Computed values

We ran r2SCAN+rVV10 on orthorhombic Tl₄TeSe₂ (Cmcm, #63) and found that its ⟨V_Bader⟩(Tl) is 30.3 Å³, its ⟨V_Bader⟩(Te) is 40.0 Å³ and its ⟨V_Bader⟩(Se) is 33.1 Å³.

When triclinic (NH₄)₂Si(NH₃)S₃·2NH₃ (P1̄, #2) is calculated with r2SCAN+rVV10, the ⟨V_Bader⟩(Si) is 5.2 Å³, the ⟨V_Bader⟩(N) is 17.4 Å³, the ⟨V_Bader⟩(H) is 3.3 Å³ and the ⟨V_Bader⟩(S) is 35.3 Å³.